Calculated properties

rhombohedral Mg2In3 in R-3m, ε_biax = -1.5% in the (11-20) plane by DFT (PBEsol) -> DOS within ~0.2 eV of EF 0.361 states/eV per atom, average in-plane normal stress (+ tensile, − compressive) -1.372 GPa
NbO2 in P21/c, (001) surface, 7.6 Å film by DFT (r2SCAN) -> DOS within ~0.2 eV of EF 0.401 states/eV per atom